First-principles data

LDA run on BaFe2Al9 (P6/mmm) finished: N(E) within ~0.4 eV of E_F = 0.590 states/eV per atom
optB88-vdW run on Nb2TiC3 (C2/m) finished: N(E) within ~0.4 eV of E_F = 0.348 states/eV per atom
GGA-PBEsol run on Ta2IrGa3 (P63/mmc), niobium dopant on a tantalum site, site fraction 1/12 finished: N(E) within ~0.4 eV of E_F = 0.486 states/eV per atom
rSCAN run on SnGe3Pb8 (P3m1) finished: N(E) within ~0.4 eV of E_F = 0.226 states/eV per atom